Calculated properties

## Zr₃In on a 6H-SiC(0001) substrate
DFT-r2SCAN results
interfacial energy: 0.40 J m-2

## YSi on a Si(111) substrate, with segregated O
DFT-r2SCAN results
interfacial energy: -0.63 J m-2

## YSb on an AlN(101̄0) substrate
DFT-r2SCAN results
interfacial energy: 1.99 J m-2

## LaPd₅ on a Ga₂AsP(001) substrate
DFT-r2SCAN results
interfacial energy: -0.12 J m-2